Calculated properties

| Crystal | Symmetry | Theory | Remark | Result |
|---|---|---|---|---|
| Ba5PdCd2 | Fmmm | DFT (r2SCAN) | - | magnetic moment 0.2 μB per formula unit |
| MgSb2 | I4122 | r2SCANh | - | total magnetic moment 0.00 μB per formula unit |
| Rb2Tl2HgMn5Te8 | Pccm | r2SCAN+rVV10 | - | magnetic moment per formula unit 0.00 μB |
| Co2Se2BrCl | Pmm2 | r2SCAN+rVV10 | - | magnetic moment per formula unit 0.1 μB |
| CdZn4Te5 | R3m | r2SCAN+rVV10 | - | total magnetic moment per formula unit 0.00 μB |
| manganese disulphide | R-3m | DFT (LDA) | other calculations of this phase find no net moment | magnetic moment 2.83 μB/formula unit |
| CsNO3 | P63/mmc | DFT (r2SCAN) | - | total spin moment 0.00 μB/formula unit |
| MgGa2SiAs4 | I-42m | r2SCAN+rVV10 | - | net magnetic moment 0.00 μB per formula unit |
| Ho3InN | Pm-3m | r2SCAN+rVV10 | 4f moments left out | net moment 0.00 μB/formula unit |
| Li4AlCr3O8 | P-1 | r2SCAN+U | - | magnetic moment 0.00 μB/formula unit |
| BaCoIrCu | Cm | hybrid DFT (HSE06) | another spin order may be lower | magnetic moment 2.44 μB/formula unit |
| Ni2PaRuO8 | Cmmm | r2SCAN+U | - | magnetic moment 2.96 μB/formula unit |
| K2UBr6 | Fm-3m | PBEsol+U+SOC | another spin order may be lower | net moment 1.54 μB/formula unit |
| Cu2FeSiSe4 | Fmm2 | DFT (r2SCAN) | not the ground state | total spin moment per formula unit 4.0 μB |
| LiCuP | C2/m | DFT (r2SCAN) | - | net magnetic moment 0.00 μB per formula unit |
| Ga2B | Im-3 | DFT (r2SCAN) | - | total magnetic moment 0.00 μB per formula unit |
| chromium(III) tantalate | Cmmm | RPBE | other calculations of this phase find no net moment | net magnetic moment 3.0 μB per formula unit |
| tricesium phosphate | I-42m | DFT (r2SCAN) | - | magnetic moment 0.00 μB/formula unit |
| V3Cr3Ge2 | R3m | DFT (r2SCAN) | - | net magnetic moment 6.71 μB/formula unit |
| TeS5 | C2 | r2SCAN+rVV10 | - | total spin moment per formula unit 0.00 μB |
| Ca3SnF2 | Pnma | DFT (r2SCAN) | - | total magnetic moment per formula unit 0.00 μB |
| Re5B6 | Cmmm | DFT (r2SCAN) | - | net magnetic moment per f.u. 0.00 μB |
| EuPt3As | P4/nmm | PBE+U | another spin order may be lower | total spin moment 6.96 μB per formula unit |
| NiO | Fm-3m | rev-vdW-DF2 | doubtful; other calculations of this phase find no net moment | net magnetic moment per f.u. 1.48 μB |